Computed values

monoclinic W2AlCuO8 (P2/c) was studied in r²SCAN, where its elastic constant C44 equals 66.8 GPa, its elastic constant C55 equals 93.7 GPa, its elastic constant C66 equals 82.3 GPa, its elastic constant C15 equals -5.8 GPa, its elastic constant C25 equals -17.6 GPa and its elastic constant C35 equals -15.8 GPa.